Computed values

r2SCAN+rVV10 predicts that P-4m2 InGaP2(100) [zincblende (110)] on P-4m2 AlGaAs2(100) [zincblende (110)] (remark: not checked against measurements) has a VBO (InGaP2 relative to AlGaAs2) of -0.07 eV and a CBO (InGaP2 relative to AlGaAs2) of -0.06 eV.
r2SCAN+rVV10 with HSE06 band edges predicts that tetragonal CaO2(001) deposited on tetragonal MgF2(100) has a VBO (CaO2 relative to MgF2) of 5.13 eV.
r2SCAN+rVV10 with HSE06 band edges predicts that monoclinic AlWO4(20-1) deposited on tetragonal GeO2(110) has a VBO (AlWO4 relative to GeO2) of 0.918 eV and a CBO (AlWO4 relative to GeO2) of -0.502 eV.
r2SCAN+rVV10 gives tetragonal CdSnP2(100) deposited on tetragonal CdGeAs2(100), fit 3 (remark: not checked against measurements) a VBO (CdSnP2 relative to CdGeAs2) of -0.39 eV and a CBO (CdSnP2 relative to CdGeAs2) of 0.33 eV.
r2SCAN+rVV10 with HSE06 band edges gives P-1 CaGe2O5(100) on R-3c Al2O3(01-12) a VBO (CaGe2O5 relative to Al2O3) of -0.746 eV and a CBO (CaGe2O5 relative to Al2O3) of -4.27 eV.
r2SCAN+rVV10 with HSE06 band edges predicts that cubic SnF3(111) deposited on hexagonal MoS2(0001) has a VBO (SnF3 relative to MoS2) of -1.16 eV and a CBO (SnF3 relative to MoS2) of 1.37 eV.
r2SCAN+rVV10 with HSE06 band edges gives P-6m2 InSe(0001) on P4/n SrBr2(100) a VBO (InSe relative to SrBr2) of 1.23 eV and a CBO (InSe relative to SrBr2) of -3.18 eV.
r2SCAN+rVV10 with dielectric-dependent hybrid r2SCAN band edges gives tetragonal CuBSe2(103) deposited on tetragonal CuGaS2(103) (remark: not checked against measurements) a VBO (CuBSe2 relative to CuGaS2) of 0.53 eV and a CBO (CuBSe2 relative to CuGaS2) of 0.60 eV.
r2SCAN+rVV10 with HSE06 band edges predicts that hexagonal ZnO(11-20) deposited on orthorhombic Ta3N5(110) has a VBO (ZnO relative to Ta3N5) of -0.707 eV and a CBO (ZnO relative to Ta3N5) of -0.421 eV.
r2SCAN+rVV10 with HSE06 band edges predicts that rhombohedral Ge4As2Te7(0001) deposited on hexagonal MoTe2(0001), fit 2 has a VBO (Ge4As2Te7 relative to MoTe2) of 0.834 eV.
r2SCAN+rVV10 with HSE06 band edges predicts that monoclinic La2Si2O7(011) deposited on SiC(110) [F-43m] has a VBO (La2Si2O7 relative to SiC) of -1.09 eV and a CBO (La2Si2O7 relative to SiC) of 3.63 eV.
r2SCAN+rVV10 with HSE06 band edges predicts that cubic InAs(110) deposited on rhombohedral Ga7Te10(01-12) has a VBO (InAs relative to Ga7Te10) of 0.314 eV and a CBO (InAs relative to Ga7Te10) of -0.883 eV.